Calculations on BaEuPBr (R3m, rhombohedral) with r²SCAN+rVV10 yield an unsigned quadrupole coupling constant (QCC) of Eu of 186 MHz, a highest Eu NQR frequency of 55.8 MHz, an electric field gradient Vzz at P of 1.21 ×10²¹ V/m², a P-site field-gradient asymmetry parameter of 0.00, an electric field gradient Vzz at Br of -1.91 ×10²¹ V/m² and a Br-site field-gradient asymmetry parameter of 0.00.

Calculations on BeZnSi2As4 (I-4) with r²SCAN yield an unsigned quadrupole coupling constant (QCC) of Zn of 0.157 MHz, a highest Zn NQR frequency of 0.047 MHz, an electric field gradient Vzz at As of -15.6 ×10²¹ V/m², an As-site field-gradient asymmetry parameter of 0.79, an unsigned quadrupole coupling constant (QCC) of As of 117 MHz and a highest As NQR frequency of 64.6 MHz.

With r²SCAN+rVV10, we obtain for TaMoTe4 (Pmn21) an unsigned quadrupole coupling constant (QCC) of Mo of 4.10 MHz and a highest Mo NQR frequency of 1.11 MHz.

Calculations on EuMn2GeN (Cmcm, orthorhombic) with r²SCAN yield an unsigned quadrupole coupling constant (QCC) of Mn of 45.8 MHz, a highest Mn NQR frequency of 12.3 MHz, an electric field gradient Vzz at Ge of -1.93 ×10²¹ V/m², a Ge-site field-gradient asymmetry parameter of 0.60, an unsigned quadrupole coupling constant (QCC) of Ge of 9.13 MHz and a highest Ge NQR frequency of 1.48 MHz.

With r²SCAN, we obtain for MgNi2In (P6_3/mmc, hexagonal) an unsigned quadrupole coupling constant (QCC) of Ni of 0.676 MHz, a highest Ni NQR frequency of 0.338 MHz, an electric field gradient Vzz at In of -8.83 ×10²¹ V/m², an In-site field-gradient asymmetry parameter of 0.00, an unsigned quadrupole coupling constant (QCC) of In of 165 MHz and a highest In NQR frequency of 27.5 MHz.

Calculations on NaICl4 (C2/c) with r²SCAN+rVV10 yield an unsigned quadrupole coupling constant (QCC) of I of 2966 MHz and a highest I NQR frequency of 890 MHz.

With r²SCAN+rVV10, we obtain for CsBr4Cl (I4_1/amd, tetragonal) an unsigned quadrupole coupling constant (QCC) of Br of 676 MHz, a highest Br NQR frequency of 338 MHz, an electric field gradient Vzz at Cl of -17.6 ×10²¹ V/m², a Cl-site field-gradient asymmetry parameter of 0.00, an unsigned quadrupole coupling constant (QCC) of Cl of 34.8 MHz and a highest Cl NQR frequency of 17.4 MHz.

Calculations on MgPt5Zn2 (I4/mmm, tetragonal) with r²SCAN yield an unsigned quadrupole coupling constant (QCC) of Zn of 5.05 MHz and a highest Zn NQR frequency of 1.51 MHz.

Calculations on K3ReClF6 (P4/mbm, tetragonal) with r²SCAN yield an unsigned quadrupole coupling constant (QCC) of Cl of 1.81 MHz and a highest Cl NQR frequency of 0.903 MHz.

Calculations on CuCoS4 (P2_1/c, monoclinic) with r²SCAN yield an unsigned quadrupole coupling constant (QCC) of Co of 23.3 MHz and a highest Co NQR frequency of 4.91 MHz.

Calculations on RbCrP2Se5S2 (C2) with r²SCAN+rVV10 yield an unsigned quadrupole coupling constant (QCC) of S of 30.6 MHz and a highest S NQR frequency of 15.7 MHz.

Calculations on Cs5BrCl4 (I4/m) with r²SCAN+rVV10 yield an unsigned quadrupole coupling constant (QCC) of Cl of 0.448 MHz and a highest Cl NQR frequency of 0.225 MHz.

Calculations on Cs5BiH2 (Cmcm, orthorhombic) with r²SCAN+rVV10 yield an unsigned quadrupole coupling constant (QCC) of H of 0.0024 MHz and a highest H NQR frequency of 0.0022 MHz.

Calculations on LaCo2PN (Cmcm, orthorhombic) with r²SCAN yield an unsigned quadrupole coupling constant (QCC) of Co of 35.8 MHz, a highest Co NQR frequency of 7.50 MHz, an electric field gradient Vzz at P of -1.71 ×10²¹ V/m², a P-site field-gradient asymmetry parameter of 0.74, an electric field gradient Vzz at N of 2.38 ×10²¹ V/m² and a N-site field-gradient asymmetry parameter of 0.32.

With r²SCAN, we obtain for Ag6Zn6In (P6/mmm, hexagonal) an unsigned quadrupole coupling constant (QCC) of In of 248 MHz and a highest In NQR frequency of 41.4 MHz.

Calculations on Tl3Zn2MnF9 (P-3m1, trigonal) with r²SCAN+U yield an unsigned quadrupole coupling constant (QCC) of Mn of 1.85 MHz and a highest Mn NQR frequency of 0.554 MHz.

With r²SCAN, we obtain for CoAsTe (P2_1/c, monoclinic) an unsigned quadrupole coupling constant (QCC) of As of 160 MHz, a highest As NQR frequency of 79.8 MHz, an electric field gradient Vzz at Te of 17.9 ×10²¹ V/m² and a Te-site field-gradient asymmetry parameter of 0.80.

With r²SCAN+rVV10, we obtain for RbCuGa2Br8 (P-3, trigonal) an unsigned quadrupole coupling constant (QCC) of Cu of 3.27 MHz, a highest Cu NQR frequency of 1.64 MHz, an electric field gradient Vzz at Ga of -0.38 ×10²¹ V/m², a Ga-site field-gradient asymmetry parameter of 0.00, an unsigned quadrupole coupling constant (QCC) of Ga of 1.58 MHz and a highest Ga NQR frequency of 0.792 MHz.

With r²SCAN, we obtain for LiMgIrCl6 (P-31c) an unsigned quadrupole coupling constant (QCC) of Mg of 1.45 MHz, a highest Mg NQR frequency of 0.434 MHz, an electric field gradient Vzz at Cl of 18.2 ×10²¹ V/m², a Cl-site field-gradient asymmetry parameter of 0.63, an unsigned quadrupole coupling constant (QCC) of Cl of 35.9 MHz and a highest Cl NQR frequency of 19.1 MHz.

Calculations on RbBiIF3 (C2/m, monoclinic) with r²SCAN yield an unsigned quadrupole coupling constant (QCC) of Bi of 350 MHz, a highest Bi NQR frequency of 54.1 MHz, an electric field gradient Vzz at I of -5.34 ×10²¹ V/m², an I-site field-gradient asymmetry parameter of 0.59, an unsigned quadrupole coupling constant (QCC) of I of 88.9 MHz and a highest I NQR frequency of 25.2 MHz.

With r²SCAN+rVV10, we obtain for CaPb3I2Br6 (C2/m, monoclinic) an unsigned quadrupole coupling constant (QCC) of I of 417 MHz and a highest I NQR frequency of 113 MHz.

Calculations on CaGdNi2Al4 (Amm2, orthorhombic) with r²SCAN yield an unsigned quadrupole coupling constant (QCC) of Gd of 485 MHz and a highest Gd NQR frequency of 275 MHz.

With r²SCAN+rVV10, we obtain for RbIn2UBr8 (P2/m, monoclinic) an unsigned quadrupole coupling constant (QCC) of In of 93.0 MHz and a highest In NQR frequency of 15.2 MHz.

With r²SCAN, we obtain for Sc2Rh5Sb (Pbam, orthorhombic) an unsigned quadrupole coupling constant (QCC) of Sb of 84.5 MHz and a highest Sb NQR frequency of 22.9 MHz.